Simulation summary

tetragonal CuLa2N2 [I4/mmm, no. 139] by DFT (r2SCAN) → states at the Fermi level per eV per atom of its element (La 5d) 0.46, states at the Fermi level per eV per atom of its element (La 4f) 0.081, states at the Fermi level per eV per atom of its element (Cu 3d) 0.061, states at the Fermi level per eV per atom of its element (N 2p) 0.067
orthorhombic aluminum tantalate [Pbcn, no. 60], tantalum-on-aluminum antisite by r2SCAN with HSE06 band edges (remark: further charges may be stable) → transition level above valence band (+2/+1) 3.99 eV, transition level below conduction band (+2/+1) 0.97 eV
rhombohedral Pb2SrP2 [R-3m, no. 166] by r2SCAN+rVV10 → field gradient Vzz (Sr) 0.00 ×10²¹ V/m², field gradient Vzz (Pb) -12.5 ×10²¹ V/m², field gradient's asymmetry (Pb) 0.00, field gradient Vzz (P) -2.51 ×10²¹ V/m², field gradient's asymmetry (P) 0.00
orthorhombic AgSbO7Se2 [Cmcm, no. 63] by r2SCAN+rVV10 → electron mass (along c) 0.82 m_e, electron mass (along a) 1.5 m_e, electron mass (along b) 4.0 m_e
monoclinic ordered In0.375Ga0.625As [Pm, no. 6], neutral gallium vacancy (site 5 of 5), 32-atom cell by DFT (r2SCAN) → mean outward shift of the defect site's first shell of neighbours -0.166 Å, largest shift of a host atom 0.244 Å
FeTe6O13 [P-1] by r2SCAN+U (remark: without LO-TO splitting) → top optical phonon 780 cm⁻¹
amorphous La0.8Si0.2O0.97N0.42 on 4H-SiC by r2SCAN with hybrid band edges (remark: a learned potential made the glass) → hole barrier 0.292 eV
orthorhombic AuKS [Cmcm, no. 63] by DFT (PBEsol) → lowest optical phonon at the zone centre (negative if imaginary) 40.79 cm⁻¹, mean lattice thermal conductivity at 300 K 0.914 W/(m K), mean lattice thermal conductivity at 300 K with a single isotope of each element 0.915 W/(m K)